First-principles data

[r2SCAN+rVV10] CdSb2 (I4122): E_above_hull = 20 meV/atom, cohesive energy of the solid = 2.34 eV per atom, mass density = 6.27 g/cm^3, E_form (SOC) = -0.033 eV per atom